DFT results

UMo6S8 (R-3)
functional: PET-OMat-S (machine-learned potential)
unit-cell volume (hexagonal axes, 45 atoms): 810.0 Å³

hexagonal Ce3Al
functional: DFT-PBEsol
conventional cell volume: 196.2 Å³
number of atoms in the cell: 8